Computed values

Formula  Functional  Shortest interatomic distance across the interface [angstrom]  Interfacial dipole [eV]
WC (10-10) on a MgF2 (100) substrate  r2SCAN+rVV10  2.82  0.05
NbPd3 (001) on a GaP (100) substrate  r2SCAN+rVV10  2.39  -1.26
Co2MnSi (110) on a Ga2AsP (100) [zincblende (110)] substrate  r2SCAN+rVV10  2.19  0.49
SrAg5 (10-10) on a BaNiO3 (10-10) substrate  r2SCAN+rVV10  2.44  0.441